{"formula": "Nb3Ru3Ir2", "sg": "Pmmm", "xc": "r2SCAN", "g(EF) [per eV per atom]": 0.61}
{"formula": "LaSc", "sg": "P4/mmm", "xc": "r2SCAN", "g(EF) [per eV per atom]": 1.11}